First-principles data

formula & space group & system & functional & remark & result \\
\hline
(010)-oriented BaZnSn$_{2}$ surface & Cmcm, orthorhombic & Zn-terminated, with 2 Sn beneath & DFT (r2SCAN) & - & electron work function 3.95 eV \\
Ba2NiWO6 & Fm-3m & - & r²SCAN+U & - & average electron effective mass 2.10 m_0 \\
Tl$_{2}$BaTe$_{2}$ & R$\bar{3}$m, rhombohedral & - & r²SCAN+rVV10 & - & nearest-neighbour Tl–Te distance 3.25 Å; nearest-neighbour Ba–Te distance 3.48 Å \\
Gd2SnI2 & P-3m1 & - & hybrid DFT (HSE06) & - & calculated energy band gap 0.22 eV \\
La$_{2}$AgO$_{2}$ & I4/mmm, tetragonal & - & DFT (r2SCAN) & - & bare plasma frequency ω$_{pl}$ 3.06 eV; rms Fermi velocity ⟨v_F²⟩^(1/2) 5.13 ×10⁵ m/s; product of resistivity and mean free path 27.2 ×10⁻¹⁶ Ω m²; smallest intraband plasma frequency 0.54 eV; ω$_{p}$,max 3.73 eV; ρλ product along the best axis 18.3 ×10⁻¹⁶ Ω m² \\
chalcopyrite CuBS$_{2}$ & - & Cl atom occupying a S lattice site (ClS) & hybrid DFT (HSE06) & - & (+/0) thermodynamic transition level above the valence band edge 1.82 eV; (+/0) thermodynamic transition level below the conduction band edge 0.95 eV; (0/−) thermodynamic transition level above the valence band edge 2.54 eV; (0/−) thermodynamic transition level below the conduction band edge 0.22 eV \\
Sr$_{5}$Ga$_{6}$O$_{14}$ & P2$_{1}$/c, monoclinic & Ga vacancy (VGa), 4e (0.39, 0.06, 0.21), under optimal growth conditions for forming this defect & r²SCAN with HSE06 band edges & further charges may be stable & formation energy ΔE$_{f}$ with the Fermi level at the center of the bandgap 3.30 eV \\
lithium hexahydridoplatinate(IV) (Li$_{2}$PtH$_{6}$) & Fm$\bar{3}$m, cubic & Cr atom occupying a Pt lattice site (CrPt), 1 of 8 replaced & r²SCAN+rVV10 & doubtful: the moment doesn't fit the electron count, so bands are partly filled on this k-mesh & total spin magnetic moment of the cell 3.062 Bohr magnetons; highest spin magnetic moment among all atomic sites 1.897 Bohr magnetons \\